Simulation summary

[PBEsol+DMFT] Zr2TiFe3 in R-3m: electronic specific heat coefficient Cel/T = 57.828 mJ/(mol K²)
[PBEsol+DMFT] CoPt3Ni3 in R3m, #160: electronic specific heat coefficient Cel/T = 88.76 mJ/(mol K²)
[PBEsol+DMFT] MnFe3N4 in Pc, #7: electronic specific heat coefficient Cel/T = 23.128 mJ/(mol K²)
[PBEsol+DMFT] La4NiAl3 in Pmm2, #25: electronic specific heat coefficient Cel/T = 22.736 mJ/(mol K²)
[PBEsol+DMFT] Mg2CoSn in P6_3/mmc, #194, uniaxial strain ∥ [11-20]: +2%: electronic specific heat coefficient Cel/T = 8.016 mJ/(mol K²)
[PBEsol+DMFT] CrWPt8Pd2 in Fmmm, #69: electronic specific heat coefficient Cel/T = 54.06 mJ/(mol K²)
[PBEsol+DMFT] VNiAs in Pnma, #62: electronic specific heat coefficient Cel/T = 6.072 mJ/(mol K²)
[PBEsol+DMFT] Y2CrRu2 in Immm: electronic specific heat coefficient Cel/T = 21.265 mJ/(mol K²)